crystal  space group  functional  result
monoclinic V2O3(SO4)2  C2/c  r2SCAN  volume of the conventional unit cell (Z = 4) 748.2 Å³
orthorhombic BeZnSi2P4  Ama2  r2SCAN  conventional cell volume (Z = 4) 571.5 Å³; volume per atom 17.86 Å³
orthorhombic Pd3AsS5  P212121  r2SCAN  unit cell volume (Z = 4) 668.2 Å³
chalcopyrite LiGaTe2  -  r²SCAN0  unit cell volume 474.1 Å³; number of formula units Z 4
orthorhombic Cu3CdSbS5  C2221  r²SCAN+rVV10  volume of the conventional unit cell (Z = 4) 811.2 Å³
Be2AlPN4  Pc  HSE06  cell volume 133.9 Å³; number of formula units Z 2; volume per atom 8.370 Å³
wurtzite CdO  P63mc  r2SCAN  unit-cell volume (4 atoms) 65.88 Å³
monoclinic La2Y2N3F3  Pm  PBEsol  unit cell volume (Z = 1) 157.8 Å³
Na2TlPSe4  I-42m  PBEsol  unit cell volume 437.5 Å³; number of atoms in the cell 16
orthorhombic SrCdBiSb  Pnma  r2SCAN  cell volume V (Z = 4) 499.4 Å³
cubic Cs2KScF6  Fm-3m  r²SCAN0  cell volume V (40 atoms) 764.8 Å³
tetragonal Ti3NbCo4  P4/mmm  PET-OMat-S (machine-learned potential)  cell volume (8 atoms) 107.5 Å³
rhombohedral InGa3P3Sb  R3m  r2SCAN  cell volume (hexagonal axes, 24 atoms) 568.4 Å³; volume per atom 23.68 Å³
GdMgAu  P-62m  r2SCAN  cell volume V (9 atoms) 207.9 Å³
YZnGaO4  P2/m  r2SCAN  unit cell volume (14 atoms) 171.8 Å³
rhombohedral InCu3O2  R-3m  PBE  cell volume V (hexagonal axes, Z = 3) 298.4 Å³
LaYAg2W4O16  C2  SevenNet-0 (machine-learned potential)  unit cell volume (48 atoms) 670.2 Å³; volume per atom 13.96 Å³
TlSe-type InGaTe2  I4/mcm  optB88-vdW  volume of the unit cell 493.5 Å³; number of formula units Z 4
InGa2AlSb4  I-4  PBEsol  unit cell volume 481.5 Å³; number of atoms in the cell 16
Na2Cd(SO4)2·4H2O  P21/c  r2SCAN  unit cell volume 516.5 Å³; number of atoms in the cell 50
cubic NbFeSb  F-43m  HSE06  volume of the unit cell (Z = 4) 203.3 Å³
Nb2CCl2  R-3m  rev-vdW-DF2  volume of the conventional unit cell (hexagonal axes, Z = 3) 250.8 Å³; volume per atom 16.72 Å³
tetragonal LaIrZnSnGe  P4/nmm  r2SCAN  cell volume 212.4 Å³; number of atoms in the cell 10
tetragonal Mg3Zn2Te5  I-4m2  PET-OMat-S (machine-learned potential)  volume of the conventional unit cell (20 atoms) 650.6 Å³